At the r²SCAN+rVV10 shifted to the HSE06 gap level, Rb₂PtP₂ [Cmcm, no. 63] shows a theoretical absorption onset energy minus bandgap of 0.34 eV, a lowest photon energy with direct absorption coefficient α_dir ≥ 10 μm⁻¹ of 2.18 eV and an ideal solar cell efficiency for a 0.5 μm thick absorber with direct absorption only of 22.3 %.

At the rVV10 level, CrF₆ [R3̄, no. 148] shows a volume of 12.7 A^3/atom.

At the DFT-r2SCAN level, HfNi₅P [P4/mmm, no. 123] shows a volume-specific absorption cross-section σ_abs/V of a small sphere in H₂O (400–700 nm) of 12 μm²/μm³ and a volume-specific absorption cross-section σ_abs/V of a small sphere in H₂O (700–1350 nm) of 3.4 μm²/μm³.

At the r²SCAN + spin-orbit coupling level, n-type conduction in SrAg₂SiSe₄ [I222, no. 23] (remark: The undoped crystal's own electrons and holes change the coefficient by 10 μV/K or more up to 10¹⁸ per cm³ at 900 K, and the second set's often at heavier doping and lower temperature too. Those values hang on the gap, and on giving electrons and holes the same relaxation time. r2SCAN usually makes a gap too narrow. HSE06 gives these bands a gap of 0.97 eV) shows a Seebeck coefficient at 300 K and a carrier concentration of 1e+18 cm⁻³ of -310 uV/K, a Seebeck coefficient at 300 K and a carrier concentration of 1e+19 cm⁻³ of -134 uV/K and a Seebeck coefficient at 300 K and a carrier concentration of 1e+20 cm⁻³ of -38 uV/K.

According to DFT-HSE06, C12H19N3O3 [P21] has a theoretical minimum direct energy gap of 5.43 eV and a theoretical E_g^SOC of 5.34 eV.

According to BLYP, LaPdIn₂Si [I4mm, no. 107] (remark: doubtful: it includes the strain energy of another functional's geometry) has an enthalpy of formation of -0.47 eV per atom.

At the DFT-r2SCAN level, Sc₂Ti₂BiSb [I4mm, no. 107] shows a compression modulus of 79 GPa.

At the r²SCAN+U level, CaCoP₂O₇ [P1̄, no. 2] (300 K) shows a κ_ph ∥ a of 1.7 W/mK, a κ_lat (b axis) of 2.1 W/mK and a κ_lat (c axis) of 2.2 W/mK.

According to DFT-r2SCAN, Ba₂ScSbO₆ [Fm3̄m, no. 225] (300 K) has a lattice thermal conductivity (k_L) of 9.1 W/mK, an isotope-pure lattice thermal conductivity (LTC) of 9.1 W/mK, a κ_lat (grain size 100 nm) of 5.5 W/mK, a phonon thermal diffusivity of 3.8 mm²/s, a heat capacity at constant volume (C_v) of 2.42 MJ/(m³ K) and a heat-capacity-weighted anharmonic linewidth (% of frequency) of 1.5.

At the r²SCAN+rVV10 level, a (111) slab of ThNbGe₂ [Pnma, no. 62] shows a workfunction of 3.44 eV.

According to DFT-r2SCAN, Sc₆AsP₂S₃ [C2/m, no. 12] has a hyperbolic bandwidth of 0.00 eV and an average interband ε₂ between 800 and 2500 nm of 3.9.

At the DFT-PBEsol level, Ti2IrPtNi2Al2 [P-4m2] shows an enthalpy of formation of -0.80 eV per atom.